We ran r2SCAN+SOC on tetragonal ordered In$_{0.5}$Al$_{0.5}$Se (I4/mcm, #140) (remark: The undoped crystal's own electrons and holes change the coefficient by 10 μV/K or more up to 10²¹ per cm³ at 300 K, up to 10²¹ at 600 K and up to 10²¹ at 900 K, and the second set's often at heavier doping and lower temperature too. Those values, of which some even have their sign reversed, hang on the overlap, and on giving electrons and holes the same relaxation time. r2SCAN can close a real gap. HSE06 gives these bands no gap) and found that its undoped Seebeck coefficient (300 K) is -1 μV/K, its undoped Seebeck coefficient (600 K) is 0 μV/K and its undoped Seebeck coefficient (900 K) is 1 μV/K.

We ran r2SCAN meta-GGA on Ru2DySi2 (#139) and found that its electron phonon coupling lambda is 0.30, its three lowest branches share of lambda is 25 %, its superconducting temperature without 4f moments is 0.00 K, its superconducting temperature anisotropic without 4f moments is 0.00 K, its Sommerfeld coefficient with phonon enhancement is 6.2 mJ/(K² mol of formula units) and its states of both spins at Fermi level is 0.41 per eV per atom.

We ran HSE06 hybrid DFT on MnSc3Hf3N8 (R-3m) and found that its theoretical band gap is 0.00 eV.

When cubic Ni$_3$Se$_4$ (Fd$\bar{3}$m, #227) ((001)-plane biaxial strain: +0.5%) is calculated with PET-OMat-S (machine-learned potential), the energy relative to the unstrained cell is 0.311 meV/atom and the mean in-plane stress, positive in tension is 0.559 GPa.

When orthorhombic MgAuScSiS$_4$ (Pnnm, #58) is calculated with r2SCAN+rVV10, the formation energy is -1.09 eV per atom.

We ran r2SCAN meta-GGA on cubic AlW$_4$Se$_8$ (F$\bar{4}$3m, #216) and found that its shear modulus is 52.9 GPa, its Young's modulus is 133 GPa, its Poisson ratio is 0.26, its density is 8.63 g/cm³, its hydrostatic bulk modulus is 91.3 GPa and its universal anisotropy index is 0.12.

When the Cd vacancy in tetragonal ordered Mg$_{0.25}$Cd$_{0.25}$Zn$_{0.5}$Te (I$\bar{4}$2m, #121) is calculated with r2SCAN+rVV10 with HSE06 band edges, the transition level above valence band (-1/-2) is 0.95 eV and the transition level below conduction band (-1/-2) is 1.29 eV.

We ran r2SCAN meta-GGA on orthorhombic EuHg$_5$ (Cmmm, #65) and found that its electrons per atom (filled shells, Eu 5d) is 2.2, its band centre from the Fermi level (filled shells, Eu 5d) is -3.04 eV, its electrons per atom (filled shells, Eu 4f) is 6.9, its band centre from the Fermi level (filled shells, Eu 4f) is -0.48 eV, its electrons per atom (filled shells, Hg 5d) is 9.9 and its band centre from the Fermi level (filled shells, Hg 5d) is -7.43 eV.

When Sc2S3 (Fddd) is calculated with r2SCAN meta-GGA, the lattice thermal conductivity along a at 300 K by the Boltzmann equation in r2SCAN is 5.33 W/(m K), the lattice thermal conductivity along b at 300 K by the Boltzmann equation in r2SCAN is 5.17 W/(m K), the lattice thermal conductivity along c at 300 K by the Boltzmann equation in r2SCAN is 4.96 W/(m K), the free path beyond which half of the heat is carried at 300 K by the Boltzmann equation in r2SCAN is 56.8 nm, the mean lattice thermal conductivity with one isotope of each element at 300 K by the Boltzmann equation in r2SCAN is 5.17 W/(m K) and the share of the heat-carrying phonons' scattering that is by four-phonon collisions at 300 K by the Boltzmann equation in r2SCAN is 3.7 %.

When YZrCu4 (Pmmm) is calculated with r2SCAN meta-GGA, the width of hyperbolic range is 0.00 eV and the mean interband ε2 from 800 to 2500 nm is 52.

We ran r2SCAN meta-GGA on orthorhombic Zr$_3$Ir$_2$CuZnGa$_2$ (Amm2, #38) and found that its elastic constant (C44) is 78.1 GPa, its elastic constant (C55) is 97.8 GPa and its elastic constant (C66) is 95.9 GPa.

We ran r2SCAN meta-GGA on orthorhombic Sr$_5$Ca$_4$Mg$_2$ (Pbam, #55) and found that its mean Bader charge (Sr) is 0.92 e, its mean Bader charge (Ca) is -0.19 e and its mean Bader charge (Mg) is -1.93 e.

When monoclinic Zr$_7$P$_4$ (C2/m, #12) is calculated with r2SCAN meta-GGA, the elastic constant (C46) is 4.9 GPa.

We ran r2SCAN meta-GGA on monoclinic LaTaN$_3$ (C2/m, #12) and found that its hole mass (along b) is 1.1 m_e, its hole mass (along c) is 1.4 m_e and its hole mass (normal to the bc plane) is 4.5 m_e.

We ran r2SCAN meta-GGA on tetragonal Ca$_2$Zn$_4$GaSi$_3$ (P$\bar{4}$m2, #115) and found that its quadrupole coupling size (Ga) is 36.7 MHz and its highest NQR line (Ga) is 18.4 MHz.

We ran r2SCAN meta-GGA on orthorhombic EuCoAs$_2$ (Cmcm, #63) and found that its plasma frequency is 2.57 eV, its rms Fermi velocity is 2.70 ×10⁵ m/s, its resistivity times mean free path is 21.7 ×10⁻¹⁶ Ω m², its lowest plasma frequency is 1.92 eV, its highest plasma frequency is 3.04 eV and its resistivity times mean free path along best axis is 15.8 ×10⁻¹⁶ Ω m².

We ran r2SCAN with HSE06 band edges on Cd on Ag's site in 2H-AgCoO2 (P63/mmc) (in the growth that favours it most) (remark: further charges may be stable) and found that its formation energy with Fermi level at valence band top (charge +1) is -0.61 eV.

When triclinic CuFe$_2$(AsO$_4$)$_2$(OH)$_2$ (P$\bar{1}$, #2) is calculated with r2SCAN+U, the field gradient Vzz (Cu) is -16.0 ×10²¹ V/m², the field gradient's asymmetry (Cu) is 0.10, the quadrupole coupling size (Cu) is 85.2 MHz, the highest NQR line (Cu) is 42.7 MHz, the field gradient Vzz (Fe) is -1.41 ×10²¹ V/m² and the field gradient's asymmetry (Fe) is 0.98.

We ran r2SCAN meta-GGA on crystalline MoTiC2 on amorphous ZrO2 with 4.5 O/nm² between them (remark: a learned potential made the glass; this method failed its lab check) and found that its effective work function is 3.978 eV.

We ran r2SCAN with HSE06 band edges on the O vacancy in rhombohedral La$_6$WO$_{12}$ (R$\bar{3}$, #148) (18f site at (0.04, 0.81, 0.4)) (remark: further charges may be stable) and found that its unpaired electrons (charge +2) is 0.00 and its unpaired electrons (charge +1) is 1.

We ran vdW-DF-cx on α-SrAl$_2$O$_4$ and found that its formation energy is -3.16 eV per atom. Experiment gives SrAl2O4 (P21) a formation enthalpy of -2338.9 kJ/mol (α, 298 K).

When a (100)-oriented orthorhombic NaAlI$_4$ surface (Pnma, #62) (outermost layer 2 I, subsurface Na) is calculated with r2SCAN+rVV10, the surface energy is 0.14 J/m².

We ran HSE06 hybrid DFT on a (100)-oriented tetragonal Li$_2$EuGeS$_4$ surface (I$\bar{4}$2m, #121) (13.0 Å thick) (remark: doubtful: it includes the strain energy of another functional's geometry) and found that its surface energy is 0.41 J/m².

We ran the RPA on formation and cohesion (on r2SCAN's orbitals) on CaMn2F6 (P42/mnm) and found that its cohesive energy by the RPA is 4.51 eV per atom.